DFT results

1. Zr8O3N2 [C2/m]: DFT (r2SCAN) cell volume (26 atoms) 386.1 Å³
2. TiTaGe$_2$Si$_2$ [C2, no. 5]: vdW-DF-cx cell volume 182.3 Å³, number of formula units Z 2
3. intermetallic Au$_5$Ag$_4$Zn$_4$ [I4/m, no. 87]: PET-OMat-S (machine-learned potential) cell volume (Z = 2) 439.5 Å³
4. LiAl$_2$Se$_3$I [Cm, no. 8]: r²SCAN+rVV10 cell volume 367.6 Å³, number of formula units Z 2